Calculations on the Pnma SnS(100)/I4̄2d AgAlSe₂(103) heterojunction with r2SCAN+rVV10 with HSE06 band edges yield a valence band step from AgAlSe₂ to SnS of 1.05 eV.